Formula & Symmetry & Case & Theory & Remark & Result \\
\hline
2H-MoS2 & P63/mmc & F on S's site & HSE06 & - & (+1/0) charge transition level above the VBM 0.55 eV; (+1/0) charge transition level below the CBM 0.89 eV; (0/-1) charge transition level above the VBM 1.41 eV; (0/-1) charge transition level below the CBM 0.04 eV \\
SnZnLi$_{2}$Se$_{4}$ & Pc, No. 7 & Sn antisite on the Zn site (SnZn) & r²SCAN with HSE06 band edges & - & (+2/+1) charge transition level above the VBM 1.16 eV; (+2/+1) charge transition level below the CBM 1.42 eV; (+1/0) charge transition level above the VBM 1.41 eV; (+1/0) charge transition level below the CBM 1.16 eV; (0/-1) charge transition level above the VBM 2.42 eV; (0/-1) charge transition level below the CBM 0.16 eV \\
MoO$_{3}$ & Pna2$_{1}$, No. 33 & O-site vacancy (VO), 4a site at (0.2, 0.29, 0.46) & DD-RSH-CAM & further charges may be stable & (+2/+1) charge transition level above the VBM 3.13 eV; (+2/+1) charge transition level below the CBM 0.77 eV \\
ScSbSe$_{3}$ & R3m, No. 160 & substitutional Sn on the Sb site (SnSb) & r²SCAN+rVV10 with HSE06 band edges & - & (0/-1) charge transition level above the VBM 0.01 eV; (0/-1) charge transition level below the CBM 1.23 eV \\